DFT results

At the PBE level, O2Zr (space group Cmcm) shows a total spin moment of 0.00 μB per formula unit.
According to r²SCAN, Ag6HfMg3Ti2 (space group Cmmm) (remark: another spin order may be lower) has a total spin moment of 3.44 μB per formula unit.
At the r²SCAN level, Au2MnSn6 (space group Immm) shows a total spin moment of 3.17 μB per formula unit.
At the HSEsol level, As4Ba3In2 (space group Pnnm) shows a total spin moment of 0.00 μB per formula unit.
At the r2SCAN+U level, CoF6LiSc (space group P-31c) shows a total spin moment of 3.00 μB per formula unit.
At the PBE level, NiO3Zn2 (space group Cm) (remark: not the ground state) shows a total spin moment of 0.00 μB per formula unit.
According to MGGAC, Hf3S2Se6V (space group P3m1) (remark: another spin order may be lower) has a total spin moment of 1.05 μB per formula unit.
According to r²SCAN, As7Mg6Ni16 (space group Fm-3m) has a total spin moment of 0.00 μB per formula unit.
According to r2SCAN+rVV10, Fe4Co (space group I4/mmm) has a total spin moment of 12.38 μB per formula unit.
At the r²SCAN level, BaN18Ti18 (space group P4/mmm) shows a total spin moment of 0.00 μB per formula unit.
According to r²SCAN, perovskite CdO3Tc has a total spin moment of 0.00 μB per formula unit.
According to HSE06, ScC2O4N2H4F (space group P4/n) has a total spin moment of 0.00 μB per formula unit.